monoclinic K2CAsPO7 (P21/m, No. 11) by r2SCAN -> E_hull 34 meV atom⁻¹, cohesion energy 4.87 eV/atom, theoretical density 2.53 g cm⁻³
K2Li2CeS4 (C2/m) by r2SCAN -> E_hull 7 meV atom⁻¹, cohesion energy 4.02 eV/atom, theoretical density 2.82 g cm⁻³
triclinic Ba2MoO5 (P1, No. 1) by r2SCAN -> E_hull 77 meV atom⁻¹, cohesion energy 5.73 eV/atom, theoretical density 4.81 g cm⁻³
monoclinic ErBiI6 (C2, No. 5) by r2SCAN+rVV10 (remark: 4f levels left out) -> E_hull 3 meV atom⁻¹, theoretical density 5.56 g cm⁻³, E_form (SOC) -1.008 eV/atom
rhombohedral Rb2U3SnS8 (R3m, No. 160) by r2SCAN+rVV10 -> E_hull 83 meV atom⁻¹, cohesion energy 4.91 eV/atom, theoretical density 4.63 g cm⁻³, E_form (SOC) -1.503 eV/atom
monoclinic Cs2LaBiS4 (P2/m, No. 10) by r2SCAN+rVV10 -> E_hull 0.0 meV atom⁻¹, cohesion energy 4.14 eV/atom, theoretical density 4.94 g cm⁻³, E_form (SOC) -1.521 eV/atom
Cu3TiO4 (Pnnm) by r2SCAN+U -> E_hull 20 meV atom⁻¹, theoretical density 5.36 g cm⁻³
monoclinic (NH4)3(HSO4)(SO4) (C2, No. 5) by r2SCAN+rVV10 -> E_hull 13 meV atom⁻¹, cohesion energy 3.80 eV/atom, theoretical density 1.86 g cm⁻³; vs observed: (NH4)3(HSO4)(SO4) (letovicite, C2/c): density 1.83 g/cm³ (artificial)
tetragonal K4Mg3Cl10 (I4/mmm, No. 139) by r2SCAN+rVV10 -> E_hull 18 meV atom⁻¹, cohesion energy 3.58 eV/atom, theoretical density 2.28 g cm⁻³
MnMo2Cl10 (P-1) by r2SCAN+U+rVV10 -> E_hull 15 meV atom⁻¹, theoretical density 3.12 g cm⁻³
monoclinic Pa2H4Te3 (C2/m, No. 12) by r2SCAN -> E_hull 78 meV atom⁻¹, cohesion energy 3.88 eV/atom, theoretical density 9.25 g cm⁻³, E_form (SOC) -0.686 eV/atom
ZnS2O7 (P-1) by r2SCAN -> E_hull 0.0 meV atom⁻¹, cohesion energy 4.17 eV/atom, theoretical density 3.03 g cm⁻³
hexagonal DyTmH2Cl4 (P-6m2, No. 187) by r2SCAN+rVV10 (remark: 4f levels left out) -> E_hull 2 meV atom⁻¹, theoretical density 5.21 g cm⁻³
trigonal PbInNpCl6 (P-31c, No. 163) by r2SCAN+rVV10 -> E_hull 107 meV atom⁻¹, cohesion energy 3.79 eV/atom, theoretical density 4.31 g cm⁻³, E_form (SOC) -1.671 eV/atom
cubic Ba2NdSbO6 (Fm-3m, No. 225) by r2SCAN (remark: 4f levels left out) -> E_hull 5 meV atom⁻¹, theoretical density 6.65 g cm⁻³, E_form (SOC) -2.844 eV/atom
PaNbO5 (P2221) by r2SCAN -> E_hull 0.0 meV atom⁻¹, cohesion energy 7.24 eV/atom, theoretical density 6.65 g cm⁻³, E_form (SOC) -3.398 eV/atom